Calculated properties

Task: estimate the GGA-PBEsol result for triclinic ordered Zn0.5Cd0.5P4 (P-1).
Answer: unit cell volume 189.3 Å³ and number of atoms in the cell 10

Task: estimate the GGA-PBEsol result for cubic Fr2NiF6 (Fm-3m).
Answer: conventional cell volume 730.2 Å³, number of atoms in the cell 36 and volume per atom 20.28 Å³

Task: estimate the EAM (force field) result for Ti2CoPd (P4/mmm).
Answer: unit cell volume (4 atoms) 61.57 Å³

Q: What does r²SCAN give for CaMn3V4O12 (Im-3)?
A: The unit cell volume (40 atoms) is 400.8 Å³.

Q: What does r²SCAN give for orthorhombic CaTiF5 (Immm) (remark: not the ground state)?
A: The unit cell volume is 215.9 Å³, the number of formula units Z is 2 and the volume per atom is 15.42 Å³.

Task: estimate the r²SCAN result for tetragonal LiZnAlAs2 (P-4m2).
Answer: unit-cell volume (Z = 1) 96.55 Å³ and volume per atom 19.31 Å³

Q: What does GGA-PBEsol give for RuAgCu2 (I-4m2)?
A: The cell volume is 106.7 Å³ and the number of formula units Z is 2.

Q: What does r²SCAN give for monoclinic Ba5(AsO4)2(SO4)S (Pm)?
A: The unit cell volume (42 atoms) is 747.6 Å³.